Pnma Ni3B(010) on Fm-3m Cu(100), fit 4 was studied in r2SCAN+rVV10, where its work of separation equals 4.21 J/m², its shortest distance across the interface equals 2.30 Å and its CPD equals 0.346 eV.

Within HSE06, ordered Ba₁.₅Sr₀.₅PbS₄ (#5) is found to have a volume per atom of 30.4 Å³/atom.

Within r2SCAN with HSE06 band edges, Sr on Ga's site in Sr3Ga4O9 (P-1) (site 2i at 0.25 0.75 0.44) is found to have a (+2/+1) double donor level above the valence band of 1.02 eV, a (+2/+1) double donor level below the conduction band of 3.62 eV, a (+1/0) donor level above the valence band of 1.27 eV, a donor ionization energy (+1/0) of 3.36 eV, an acceptor ionization energy (0/−1) of 2.02 eV and a (0/−1) acceptor level below the conduction band of 2.62 eV.

Within r2SCAN, a neutral Rh vacancy in Ag2RhF6 (P42/mnm) (Rh-rich) is found to have a ΔE_f of 4.76 eV.

Within r2SCAN+U, BeMnSi2O6 (C2/c) is found to have an energy above the ground-state hull of 18 meV/atom and a crystallographic density D_x of 3.32 g/cm³.

Within r2SCAN, Fe₅Rh₆Ge (#10) is found to have a number of electrons in occupied 4p states per Ge atom of 2.9 and a band center ε_4p − E_F of occupied Ge states of -4.87 eV.

Within r2SCAN+DMFT at 600 K, Bi5Ru2O12 (C2/m) is found to have a proportion of states on the magnetic ions at the poorer edge of the DMFT band gap, defined as 0 if the gap is absent or set by a broad band of 0.00 %.

Ho₂PoS₂ (#71) (element: Po) was studied in r2SCAN+rVV10, harmonic, where its minimum optical phonon frequency at q = 0 (r2SCAN, imaginary given as negative) equals 24 cm^-1, its ω_max(Γ) (r2SCAN, no LO-TO splitting) equals 317 cm^-1, its lowest wavenumber of the cell-doubling phonons calculated with r2SCAN (negative if imaginary) equals -5 cm^-1, its phonon ω_min (r2SCAN, negative if imaginary, else 0) equals -5 cm^-1 and its highest phonon frequency calculated with r2SCAN equals 347 cm^-1.

Within r2SCAN, Sc₄MgCu₂Ag (#166) is found to have an average Bader volume of Sc of 13.0 Å^3, an average Bader volume of Mg of 9.9 Å^3, an average Bader volume of Cu of 31.1 Å^3 and an average Bader volume of Ag of 28.8 Å^3.

Within HSE06, CsRbPdF₆ (#156) is found to have a calculated E_g^dir of 4.56 eV and a calculated E_gap with SO coupling of 4.49 eV.

Within r2SCAN, CuNb₃Se₆ (#193) (remark: metallic, and in good metals electrons carry most of the heat) is found to have a bulk/shear modulus ratio of 1.90, a longitudinal acoustic velocity of 4.25 km s⁻¹, a transverse sound velocity of 2.36 km s⁻¹, a mean sound speed of 2.63 km s⁻¹, a characteristic Debye temperature Θ of 286 K and an amorphous limit of the lattice thermal conductivity of 0.67 W m⁻¹ K⁻¹.

Within r2SCAN+U, the (100) surface of K2NaNiF6 (I4/mmm) (ending in 2 F over K2NaNiF2) is found to have an outward relaxation of surface F atoms relative to the slab center of -0.22 Å.

Cadmium on the silver site in AgCdInSe₃ (#8) was studied in r2SCAN+rVV10 with HSE06 band edges, where its (+1/0) donor level above the valence band equals 0.73 eV and its donor ionization energy (+1/0) equals 0.01 eV.

Within r2SCAN, SmCu₂Ge₂ (#139) is found to have a reflectance at 450 nm of 49 %, a reflectance at 550 nm of 47 %, a reflectance at 633 nm of 52 % and a reflectance at 650 nm of 53 %.

Sr2CoGa2O6 (C2/m) was studied in HSE06, where its calculated bandgap equals 2.70 eV.

molybdenum(III) oxide (#167) was studied in r2SCANh, where its net magnetic moment μ equals 0.00 μB per atom.

A complex of phosphorus at the silicon position and nitrogen at the oxygen position in zircon (ZrSiO₄) was studied in HSE06 (remark: N_O–P_Si(+6) may not be converged; N_O(+5) can rearrange into a lower defect; N_O(+5) may not be converged; the host may rearrange around N_O(+5)), where its E_b (positive if bound) for (N(O)–P(Si))⁺⁶ formed from N(O)⁺⁵ + P(Si)⁺¹ equals -2.23 eV.

Ba₃Si₂As₄ (#15) was studied in r2SCAN, where its net magnetic moment μ equals 0.00 μB per atom.

Ba2Pd5Ge3 (Ibam) was studied in r2SCAN, where its partial DOS of Ba 5d states at E_F per eV and Ba atom equals 0.54, its partial DOS of Pd 4d states at E_F per eV and Pd atom equals 0.31, its partial DOS of Ge 4s states at E_F per eV and Ge atom equals 0.065 and its partial DOS of Ge 4p states at E_F per eV and Ge atom equals 0.76.

The 121Sb Mössbauer spectrum of Ba₂SbAs₂ (#127) was studied in r2SCAN+rVV10, where its Sb Mössbauer shift δ (w.r.t. InSb) equals -1.99 mm/s, its Sb quadrupole interaction eQV_zz equals 20.79 mm/s, its electric field gradient V_zz at Sb equals -47.4 ×10²¹ V/m² and its Sb quadrupolar asymmetry parameter η_Q equals 0.00.

Holes in Al2SbAs (I-42d) was studied in r2SCAN + spin-orbit coupling, where its (S²σ/τ)_max at room temperature equals 7.8 ×10¹⁰ W/(m K² s), its (S²σ/τ)_max at T = 600 K equals 27 ×10¹⁰ W/(m K² s) and its (S²σ/τ)_max at T = 900 K equals 53 ×10¹⁰ W/(m K² s).

Within r2SCAN, MgPdAuGa (#47) is found to have an energy width ΔE of the hyperbolic window of 0.00 eV and a mean imaginary part of the interband dielectric function from 800 to 2500 nm of 16.

Within HSE06, Ca₂Bi (#139) is found to have a calculated bandgap of 0.46 eV.

Within r2SCAN+rVV10, Fm3̄m TiN (100) on an Imm2 SrSi₆N₈ (100) substrate is found to have a shortest distance across the interface of 1.80 Å and an interface dipole of -2.06 eV.

Within r2SCAN, NiPdTe₃ (#36) is found to have an ω_p of 3.33 eV, a Fermi-surface rms average of v_F of 4.35 ×10⁵ m/s, a ρ·λ of 20.7 ×10⁻¹⁶ Ω m², a lowest free-carrier plasma energy of 2.69 eV, a max. plasma freq. of 3.88 eV and a resistivity–mean free path product along the best axis of 15.8 ×10⁻¹⁶ Ω m².

K₂CrOF₅ (#63) was studied in r2SCAN+U and HSE06, where its static dielectric constant equals 5.7.

Ba2La2Ge4O13 (C2/c) was studied in r2SCAN, where its electron m* at 15° relative to [101] equals 0.46 m_0, its electron m* at 2° relative to [101̄] equals 0.47 m_0 and its electron effective mass along [010] equals 0.48 m_0.

Within r2SCAN + spin-orbit coupling, I-copper tungsten selenide (remark: The undoped crystal's own electrons and holes change the coefficient by 10 μV/K or more up to 10¹⁸ per cm³ at 900 K, and the second set's often at heavier doping and lower temperature too. Those values hang on the gap, and on giving electrons and holes the same relaxation time. r2SCAN usually makes a gap too narrow. HSE06 gives these bands a gap of 1.89 eV) is found to have an intrinsic a-axis conductivity per unit relaxation time (σ_a/τ) at T = 900 K of 0.0044 ×10¹⁸ per Ω m s and a c-axis electrical conductivity per relaxation time σ/τ of the undoped material at 900 K of 0.0017 ×10¹⁸ per Ω m s.

ε-Cu₁₅Si₄ was studied in r2SCAN, where its lightness in the CIE L*a*b* color space equals 79, its CIELAB a* (+ red, − green) equals 1, its CIELAB b* (+ yellow, − blue) equals 0.00 and its CIELAB chroma equals 1.

AuGeSiP₃ (#8) was studied in r2SCAN, where its real part of the relative permittivity at 633 nm equals 20 and its imaginary relative permittivity (2nk) at 633 nm equals 10.

Fr₂SnI₆ (#225) was studied in r2SCAN+rVV10, where its stiffness coefficient c11 equals 19.6 GPa, its stiffness coefficient c12 equals 10.8 GPa and its stiffness coefficient c44 equals 10.1 GPa.

Within r2SCAN+rVV10, La₄PdTe₃ (#65) is found to have a volume per atom of 32.5 Å³/atom.